DFT results

triclinic Si16BC14N (No. 1) | r2SCAN | conventional cell volume (Z = 1) 333.1 Å³
tetragonal FeScRuO5 (No. 139) | r2SCAN+U | volume of the conventional unit cell (32 atoms) 404.5 Å³
monoclinic Bi2Se3 (No. 12) | SevenNet-l3i5+D3(BJ) (machine-learned potential) | cell volume V (Z = 2) 282.6 Å³ | volume per atom 28.26 Å³
rhombohedral GdCd7Zn8AsTe7Se8 (No. 160) | r2SCAN+rVV10 | volume of the unit cell (hexagonal axes, 96 atoms) 2709 Å³